[r2SCAN] Ba₂AgO₂F (space group R3̄m): number of 4d electrons per silver atom in filled states = 9.7, DOS-weighted average of E − E_VBM over occupied Ag 4d states = -2.70 eV, number of 5p electrons per barium atom in filled states = 5.8, DOS-weighted average of E − E_VBM over occupied Ba 5p states = -11.03 eV, number of 2p electrons per oxygen atom in filled states = 5.4, DOS-weighted average of E − E_VBM over occupied O 2p states = -1.45 eV
[r2SCAN+rVV10] BaZnSn2Se6 (space group C2/c): number of 5p electrons per barium atom in filled states = 6.0, DOS-weighted average of E − E_VBM over occupied Ba 5p states = -12.66 eV, number of 3d electrons per zinc atom in filled states = 10, DOS-weighted average of E − E_VBM over occupied Zn 3d states = -6.43 eV, number of 5s electrons per tin atom in filled states = 1.3, DOS-weighted average of E − E_VBM over occupied Sn 5s states = -8.04 eV
[r2SCAN+rVV10] IrV₃Te₈ (iridium vanadium telluride) (space group C2/m): number of 5d electrons per iridium atom in filled states = 8.1, centre of gravity of the occupied Ir 5d states with respect to the Fermi energy = -3.20 eV, number of 3d electrons per vanadium atom in filled states = 3.9, centre of gravity of the occupied V 3d states with respect to the Fermi energy = -1.68 eV, number of 5s electrons per tellurium atom in filled states = 1.9, centre of gravity of the occupied Te 5s states with respect to the Fermi energy = -11.27 eV
[r2SCAN+rVV10] Cs₃Nd₂TbTe₆ (cesium neodymium terbium telluride) (space group C2/m): number of 5p electrons per tellurium atom in filled states = 4.8, DOS-weighted average of E − E_VBM over occupied Te 5p states = -1.51 eV
[r2SCAN] ZrMn2Ga5 (space group I4/mmm): number of 4p electrons per gallium atom in filled states = 2.2, centre of gravity of the occupied Ga 4p states with respect to the Fermi energy = -4.02 eV
[r2SCAN] ZrTiCSe (space group P-3m1): number of 4d electrons per zirconium atom in filled states = 3.0, centre of gravity of the occupied Zr 4d states with respect to the Fermi energy = -3.53 eV, number of 3d electrons per titanium atom in filled states = 2.8, centre of gravity of the occupied Ti 3d states with respect to the Fermi energy = -2.74 eV, number of 2p electrons per carbon atom in filled states = 3.4, centre of gravity of the occupied C 2p states with respect to the Fermi energy = -3.45 eV
[r2SCAN+rVV10] Pb₂Cu(OH)₂Br₃ (space group I4₁/acd): number of 2p electrons per oxygen atom in filled states = 4.9, DOS-weighted average of E − E_VBM over occupied O 2p states = -4.91 eV, number of 1s electrons per hydrogen atom in filled states = 0.3, DOS-weighted average of E − E_VBM over occupied H 1s states = -7.18 eV, number of 4p electrons per bromine atom in filled states = 5.5, DOS-weighted average of E − E_VBM over occupied Br 4p states = -3.24 eV
[r2SCAN] Y6In2Ga (space group P-62m): number of 4d electrons per yttrium atom in filled states = 1.9, centre of gravity of the occupied Y 4d states with respect to the Fermi energy = -1.24 eV, number of 5s electrons per indium atom in filled states = 1.2, centre of gravity of the occupied In 5s states with respect to the Fermi energy = -5.51 eV, number of 5p electrons per indium atom in filled states = 2.6, centre of gravity of the occupied In 5p states with respect to the Fermi energy = -1.41 eV
[r2SCAN+rVV10] AlPSe (space group P2₁/m): number of 3p electrons per aluminum atom in filled states = 1.7, number of 3p electrons per phosphorus atom in filled states = 3.5, DOS-weighted average of E − E_VBM over occupied P 3p states = -3.06 eV, number of 4p electrons per selenium atom in filled states = 4.5, DOS-weighted average of E − E_VBM over occupied Se 4p states = -3.46 eV
[r2SCAN] Dy₅(BO₃)₂F₉ (space group C2/c): number of 2p electrons per fluorine atom in filled states = 5.6, DOS-weighted average of E − E_VBM over occupied F 2p states = -3.03 eV
[r2SCAN] fcc praseodymium (space group Fm3̄m): number of 5d electrons per praseodymium atom in filled states = 2.2, centre of gravity of the occupied Pr 5d states with respect to the Fermi energy = -0.86 eV
[r2SCAN] Rh2AuIn2 (space group P4/mbm): number of 5p electrons per indium atom in filled states = 2.0, centre of gravity of the occupied In 5p states with respect to the Fermi energy = -3.72 eV
[r2SCAN] intermetallic SrLa₂YFe (space group P4/mmm): number of 3d electrons per iron atom in filled states = 6.9, centre of gravity of the occupied Fe 3d states with respect to the Fermi energy = -1.69 eV
[r2SCAN+rVV10] C₇H₃Cl₂N (space group C2/m): number of 2p electrons per carbon atom in filled states = 2.7, DOS-weighted average of E − E_VBM over occupied C 2p states = -4.68 eV, number of 1s electrons per hydrogen atom in filled states = 0.7, DOS-weighted average of E − E_VBM over occupied H 1s states = -5.35 eV, number of 2p electrons per nitrogen atom in filled states = 3.5, DOS-weighted average of E − E_VBM over occupied N 2p states = -2.97 eV
[r2SCAN] NiRuAs (nickel ruthenium arsenide) (space group P2₁/m): number of 3d electrons per nickel atom in filled states = 8.9, centre of gravity of the occupied Ni 3d states with respect to the Fermi energy = -2.24 eV, number of 4d electrons per ruthenium atom in filled states = 7.4, centre of gravity of the occupied Ru 4d states with respect to the Fermi energy = -2.47 eV, number of 4s electrons per arsenic atom in filled states = 1.5, centre of gravity of the occupied As 4s states with respect to the Fermi energy = -13.04 eV
[r2SCAN+rVV10] Ta₂MoS₆ (tantalum molybdenum sulfide) (space group Cm): number of 5d electrons per tantalum atom in filled states = 3.8, number of 4d electrons per molybdenum atom in filled states = 5.1, centre of gravity of the occupied Mo 4d states with respect to the Fermi energy = -2.98 eV, number of 3p electrons per sulfur atom in filled states = 4.4, centre of gravity of the occupied S 3p states with respect to the Fermi energy = -3.19 eV